LuAuSn (P63mc); r2SCAN meta-GGA; near-Fermi-level density of states (DOS, window half-width ≈ 0.2 eV) 0.115 states/eV per atom; Drude plasma energy ħω_p averaged over directions 1.868 eV; Drude plasma frequency for light polarized in the basal plane 2.123 eV; intraband plasma frequency ωp (E ∥ c) 1.205 eV; orientationally averaged ρλ figure of merit 85.76 10⁻¹⁶ Ω m²; product of resistivity and electron mean free path in the ab plane 69.42 10⁻¹⁶ Ω m²